Calculated properties

[r2SCAN+rVV10] FrK₅I₆ (C2/m): hole effective mass along [101] = 2.0 m₀, hole eff. mass (b direction) = 2.9 m₀, hole effective mass along [101̄] = 3.6 m₀